We ran r2SCAN on cadmium selenide (CdSe) in Cmc2$_{1}$, #36 and found that its mean linear expansion coefficient α at 300 K is 3.594 ×10⁻⁶ K⁻¹, its average Grüneisen parameter at 300 K is 0.406, its molar heat capacity at constant pressure and 300 K is 48.22 J/(mol K) and its entropy (298.15 K) is 86.56 J/(mol K). When CdSe (P63mc) is measured, the linear thermal expansion coefficient is 3.8 10⁻⁶/K (300 K). When CdSe (wurtzite, P63mc) is measured, the heat capacity is 49.6 J/(mol K) (298 K). When CdSe (α, P63mc) is measured, the standard entropy is 84.1 J/(mol K) (298.15 K, second-law evaluation of vapour pressures, Knudsen torsion effusion). When a (010) slab of Ti$_{5}$V$_{3}$C$_{2}$N$_{2}$ in Cm, #8 (3.4 Å film) is calculated with PBEsol+DMFT, the electronic specific-heat coefficient γ is 27.72 mJ/(mol K²). We ran r2SCAN on intermetallic TiTa$_{5}$Mo$_{6}$ in Immm, #71 and found that its hull distance is 22 meV per atom, its E$_{coh}$ is 6.69 eV atom⁻¹, its Fermi-level density of states is 0.88 per eV per atom, its unenhanced Sommerfeld coefficient γ is 25.0 mJ/(mol K²), its mass density is 12.82 g/cm^3 and its ΔH$_{f}$ (incl. SOC) is -0.170 eV atom⁻¹. When magnesium cadmium oxide (Mg$_{2}$CdO$_{3}$) in P$\bar{3}$m1, #164 is calculated with r2SCAN, the molar heat capacity at constant volume at 50 K is 11.4 J/(mol K), the molar heat capacity at constant volume at 100 K is 41.4 J/(mol K), the molar heat capacity at constant volume at 200 K is 94.8 J/(mol K), the molar heat capacity at constant volume at 298 K is 119.4 J/(mol K), the molar heat capacity at constant volume at 600 K is 141.0 J/(mol K) and the molar heat capacity at constant volume at 1000 K is 146.4 J/(mol K).